First-principles data

Task: estimate the r2SCAN meta-GGA result for CaCu2Ge2 (I4/mmm).
Answer: formation energy -0.4 eV atom⁻¹

Q: What does r2SCAN+rVV10 give for Cu2O3Sr (Cmmm)?
A: The volume per atom is 13 A^3/atom.

Q: What does r2SCAN meta-GGA give for CaIrSi (P2_13)?
A: The ρ is 6.84 g cm⁻³, the atomization energy per atom is 5.42 eV atom⁻¹ and the DOS(EF) is 0.65 per eV per atom.

Task: estimate the r2SCAN+rVV10 result for In2Sn17 (C2).
Answer: volume per atom 36 A^3/atom

Q: What does r2SCAN+rVV10 give for BiIMnTe2 (P3m1)?
A: The maximum local magnetic moment is 4.52 μ_B, the magnetic polarization J is 0.00 T and the ferromagnetic stabilization energy relative to the lowest competing magnetic order is -2 meV per magnetic atom.

Task: estimate the r2SCAN meta-GGA result for AgBLi2 (P3m1).
Answer: net magnetization 0.0 Bohr magnetons per atom

Task: estimate the HSEsol result for BaLi2Na2Te3 (P4mm).
Answer: formation energy -1.3 eV atom⁻¹

Task: estimate the GGA-PBE result for InPt2Sm (P6_3/mmc).
Answer: shear modulus μ 38.8 GPa and elastic modulus (E) 105 GPa

Q: What does r2SCAN meta-GGA give for BaLi4Na (P6_3mc)?
A: The formation energy is 0.0 eV atom⁻¹.

Task: estimate the GGA-PBE result for As3Ba3Cu2Zn (P-62m).
Answer: ρ 5.87 g cm⁻³, energy above the lowest-energy combination of other phases 43 meV atom⁻¹, atomization energy per atom 3.28 eV atom⁻¹ and DOS(EF) 0.35 per eV per atom

Q: What does optB86b-vdW give for trigonal Ge2Sb2Te5?
A: The net magnetization is 0.0 Bohr magnetons per atom.

Q: What does r2SCAN meta-GGA give for CaNNbO2 (Cc)?
A: The ρ is 4.68 g cm⁻³, the energy above the lowest-energy combination of other phases is 29 meV atom⁻¹ and the atomization energy per atom is 6.30 eV atom⁻¹.